First-principles data

formula; symmetry; method; result
scandium niobium molybdenum oxide ScNbMoO7; Cm; DFT (r2SCAN); "conventional cell volume 272.6 Å³; number of atoms in the cell 20"
LiCsH4SO5; Cm; MACE-MPA-0 (machine-learned potential); "conventional cell volume (24 atoms) 330.0 Å³; volume per atom 13.75 Å³"
Mo4S7Se; Cm; optPBE-vdW; "volume of the conventional unit cell 459.7 Å³; number of atoms in the cell 24"
lanthanum indium sulfide La3InS; Pm-3m; hybrid DFT (HSE06); "unit cell volume 166.2 Å³; number of atoms in the cell 5; volume per atom 33.24 Å³"
Rb2Li4UO6; P-3m1; DFT (r2SCAN); unit cell volume (13 atoms) 182.0 Å³
cesium thallium tungsten sulfide Cs3TlW2S8; Pc; r2SCAN+rVV10; "unit cell volume 885.4 Å³; number of formula units Z 2"
Ag2MnSiSSe3; Cm; MACE-MPA-0 (machine-learned potential); unit-cell volume (16 atoms) 393.0 Å³
magnesium platinum gallium oxide Mg2PtGaO6; R3; DFT (PBEsol); unit-cell volume (hexagonal axes, Z = 3) 306.9 Å³
Ta5Ti2C6Si; R3m; DFT (PBEsol); "unit cell volume (hexagonal axes, 42 atoms) 484.2 Å³; volume per atom 11.53 Å³"
normal spinel Al2MgO4; -; DFT (r2SCAN); volume of the unit cell (Z = 8) 528.1 Å³
Zr2CoRuSi2; C2/m; SevenNet-l3i5 (machine-learned potential); volume of the conventional unit cell (Z = 2) 187.3 Å³
Hg2Zn2S3O12; Cmcm; r2SCAN+rVV10; "volume of the conventional unit cell 999.4 Å³; number of formula units Z 4"
zirconium tungsten tin selenide ZrWSn2Se8; C2/m; PET-MAD-S 1.6 (machine-learned potential); "unit cell volume 640.7 Å³; number of formula units Z 2; volume per atom 26.70 Å³"
cesium rubidium magnesium phosphide CsRbMg2P2; P4mm; r2SCAN+D4+SOC; "conventional cell volume 166.5 Å³; number of formula units Z 1"
Na3PuBr7; Cm; r2SCAN+rVV10; "unit-cell volume 699.8 Å³; number of atoms in the cell 22; volume per atom 31.81 Å³"
barium cobalt ruthenium phosphide BaCoRuP2; I-4m2; DFT (r2SCAN); "unit-cell volume (10 atoms) 188.3 Å³; volume per atom 18.83 Å³"